DFT results

- Co3U2Si (#194), +2.4% (0001) biaxial strain: r2SCAN meta-GGA (remark: doubtful) E_strain 14.68 meV per atom, direction-averaged in-plane stress σip (positive for tension) 6.813 GPa